{"compound": "W₅Al₄", "space_group": "P3̄m1", "method": "PET-OMAD-S (machine-learned potential)", "volume of the conventional unit cell (Z = 1) [Å³]": 136.7}
{"compound": "Zn₂SeO₃", "space_group": "Pn3̄m", "method": "MACE-MPA-0 (machine-learned potential)", "unit cell volume (12 atoms) [Å³]": 158.9}